compound & symmetry & method & remark & result \\
\hline
rhombohedral magnesium hafnium oxide MgHfO3 & R-3 & DFT-r2SCAN & - & volume of the unit cell (hexagonal axes, Z = 6) 342.6 Å³ \\
LuPO4 & I41/a & PET-OMat-S (machine-learned potential) & - & volume of the unit cell (Z = 4) 252.0 Å³ \\
trigonal K-Pb compound K2Pb7 & P-3m1 & DFT-r2SCAN & - & volume of the unit cell (Z = 1) 315.1 Å³; volume per atom 35.01 Å³ \\
orthorhombic Fe-Zn compound FeZn2 & Cmcm & DFT-HSE06 & - & volume of the unit cell (Z = 4) 166.3 Å³ \\
rhombohedral ordered Ga0.4Al0.6As0.8Sb0.2 & R3m & MACE-MPA-0 (machine-learned potential) & - & volume of the unit cell (hexagonal axes) 735.8 Å³; number of atoms in the cell 30 \\
Cd2Zn3S2Se3 & R3m & DFT-r2SCAN & - & volume of the unit cell (hexagonal axes) 712.2 Å³; number of formula units Z 3; volume per atom 23.74 Å³ \\
monoclinic ScGe2InSeS4 & Cm & DFT-r2SCAN & - & volume of the unit cell (Z = 2) 400.8 Å³; volume per atom 22.27 Å³ \\
tetragonal cerium palladium phosphide CePd2P2 & I4/mmm & PET-OMat-S (machine-learned potential) & - & volume of the unit cell 170.5 Å³; number of atoms in the cell 10 \\
Fe4VSe5 & P21/c & r²SCAN+rVV10 & - & volume of the unit cell (40 atoms) 836.4 Å³ \\
hexagonal Pt-Ni compound PtNi5 & P-6m2 & HSEsol & doubtful & volume of the unit cell (6 atoms) 71.45 Å³; volume per atom 11.91 Å³ \\
tetragonal Ga4SnSb2Se & I-42m & r²SCAN+rVV10 & - & volume of the unit cell 439.5 Å³; number of atoms in the cell 16 \\
cubic calcium chromium rhenium oxide Ca2CrReO6 & Fm-3m & DFT-PBE & doubtful & volume of the unit cell 465.0 Å³; number of formula units Z 4 \\